According to r²SCAN+rVV10, MoS₂(0001) (R3m) on an AgYTe₂(100) (P4̄2₁m) substrate has a work of separation of 0.190 J/m², a shortest distance across of 3.52 Å and an interface dipole of 0.177 eV. According to r²SCAN+rVV10, GeF₂(011) (P2₁2₁2₁) on an InSb(110) (F4̄3m) substrate has a work of separation of 0.22 J/m², a shortest distance across of 2.35 Å and an interface dipole of -0.03 eV. At the r²SCAN+rVV10 level, the interface between Os(0001) and tungsten carbide-structured TaN(101̄0) shows a work of separation of 3.20 J/m², a work of adhesion (at most twice the metal's surface energy) of 3.20 J/m², a contact angle of 97 degrees and a spacing of 1.90 Å. According to r²SCAN+rVV10, Pm-3m Ti3AlN(100) on R-3m TlBiS2(0001), fit 2 (remark: this method failed a lab check: work of separation) has a work of separation of 0.671 J/m². According to r²SCAN+rVV10, BaO(100) (Fm3̄m) on a La₄Ti₃O₁₂(101̄4) (R3̄) substrate has a work of separation of 1.05 J/m², a shortest distance across of 1.90 Å and an interface dipole of -1.71 eV. According to r²SCAN+rVV10, PdAs₂(100) (Pa3̄) on a Ti₄O₅(100) (I4/m) substrate has a work of separation of 2.10 J/m², a shortest distance across of 2.40 Å and a contact potential of 2.29 eV. At the r²SCAN+rVV10 level, BeS(111)B (F4̄3m) on a Ge(111) (Fd3̄m) substrate, fit 2 shows a work of separation of 0.886 J/m², a shortest distance across of 2.13 Å and an interface dipole of 0.125 eV. According to r²SCAN+rVV10, Ga₄GeO₈(201̄) (C2/m) on a BaSi₂O₅(100) (Pnma) substrate has a work of separation of 0.57 J/m², a shortest distance across of 2.04 Å and an interface dipole of 3.25 eV. According to r²SCAN+rVV10, Pnma GeSe(100) on R-3c ScBO3(10-14) has a work of separation of 0.44 J/m², a shortest distance across of 2.44 Å and an interface dipole of 0.06 eV. At the r²SCAN+rVV10 level, FeSe₂(001) (Pnnm) on a RbNdS₂(101̄4) (R3̄m) substrate shows a work of separation of 0.52 J/m², a shortest distance across of 2.34 Å and an interface dipole of 1.12 eV. According to r²SCAN+rVV10, TiS₂(0001) (P3̄m1) on a Bi₂TeO₆(110) (Cmce) substrate has a work of separation of 0.318 J/m², a shortest distance across of 1.51 Å and an interface dipole of -0.751 eV. At the r²SCAN+rVV10 level, AlSb(110) (F4̄3m) on a K₂Se₃(100) (Cmc2₁) substrate shows a work of separation of 0.71 J/m², a shortest distance across of 2.45 Å and an interface dipole of 0.71 eV. According to r²SCAN+rVV10, Fm-3m CoSi2(111) on P63/mmc ScAl3C3(0001) (remark: this method failed a lab check: work of separation) has a work of separation of 1.74 J/m². At the r²SCAN+rVV10 level, P42/mnm SnO2(110) on Fdd2 TiP2S6(110) shows a work of separation of 0.66 J/m², a shortest distance across of 1.59 Å and an interface dipole of 0.33 eV. According to r²SCAN+rVV10, Ag₃PO₄(110) (P4̄3n) on a BAs(110) (F4̄3m) substrate has a work of separation of 1.45 J/m², a shortest distance across of 1.43 Å and an interface dipole of -0.64 eV. At the r²SCAN+rVV10 level, SiC(110) (F4̄3m) on a GaP(110) (F4̄3m) substrate shows a work of separation of 2.34 J/m², a shortest distance across of 1.91 Å and an interface dipole of 0.202 eV. According to r²SCAN+rVV10, Cr(110) (Im3̄m) on a Sc₂Si₂O₇(010) (C2/m) substrate (remark: this method failed a lab check: work of separation) has a work of separation of 1.49 J/m². According to r²SCAN+rVV10, CdSe(101̄0) (P6₃mc) on an Al₂O₃(0001) (R3̄c) substrate has a work of separation of 0.93 J/m², a shortest distance across of 2.31 Å and an interface dipole of 1.80 eV. At the r²SCAN+rVV10 level, Ia-3 Tm2O3(110) on P4/mmm K2PtCl4(201) shows a work of separation of 0.477 J/m², a shortest distance across of 2.52 Å and an interface dipole of 0.0627 eV. At the r²SCAN+rVV10 level, La(0001) (P6₃/mmc) on a GaAs(110) (F4̄3m) substrate (remark: this method failed a lab check: work of separation) shows a work of separation of 2.15 J/m². According to r²SCAN+rVV10, Tm(101̄0) (P6₃/mmc) on a Sr₃Ti₂O₇(001) (I4/mmm) substrate (remark: this method failed a lab check: work of separation) has a work of separation of 1.40 J/m². At the r²SCAN+rVV10 level, TaN(101̄0) (P6̄2m) on a ScAlN₂(100) (Pmc2₁) [wurtzite (11-20)] substrate (remark: this method failed a lab check: work of separation) shows a work of separation of 2.80 J/m². At the r²SCAN+rVV10 level, CaF₂(111) (Fm3̄m) on a RbCl(100) (Fm3̄m) substrate shows a work of separation of 0.25 J/m², a shortest distance across of 2.91 Å and an interface dipole of 0.65 eV. According to r²SCAN+rVV10, YCuO₂(112̄2) (P6₃/mmc) on a ZnTe(100) (F4̄3m) substrate has a work of separation of 0.900 J/m², a shortest distance across of 1.99 Å and an interface dipole of -0.734 eV. According to r²SCAN+rVV10, the interface between Cd(0001) and GaN(112̄0) (remark: this method failed its lab check) has a work of separation of 1.11 J/m² and a contact angle of 0 degrees. According to r²SCAN+rVV10, Bi₂SiO₅(100) (Cmc2₁) on an InGa₃N₄(010) (Cm) [wurtzite (11-20)] substrate has a work of separation of 2.47 J/m² and a shortest distance across of 1.89 Å. At the r²SCAN+rVV10 level, NdMg₂(100) (Fd3̄m) on an Ir(100) (Fm3̄m) substrate shows a work of separation of 4.39 J/m², a shortest distance across of 2.66 Å and a contact potential of -2.66 eV. According to r²SCAN+rVV10, Au₂O₃(010) (Fdd2) on a CaSnF₆(011̄2) (R3̄) substrate has a work of separation of 0.79 J/m², a shortest distance across of 2.06 Å and an interface dipole of -0.67 eV. According to r²SCAN+rVV10, P63/mmc MoS2(0001) on R-3m Sb2Te2Se(0001) has a work of separation of 0.283 J/m², a shortest distance across of 3.55 Å and an interface dipole of 0.129 eV. At the r²SCAN+rVV10 level, Ni₅Ge₃(100) (C2) on a GaN(100) (F4̄3m) substrate (remark: this method failed a lab check: work of separation) shows a work of separation of 3.85 J/m². According to r²SCAN+rVV10, PrOBr(001) (P4/nmm) on a GaAs(110) (F4̄3m) substrate, fit 2 has a work of separation of 0.171 J/m², a shortest distance across of 3.49 Å and an interface dipole of -0.0528 eV. According to r²SCAN+rVV10, ScSe(100) (Fm3̄m) on a Sb₂S₃(101) (Pnma) substrate, fit 2 (remark: this method failed a lab check: work of separation) has a work of separation of 1.16 J/m².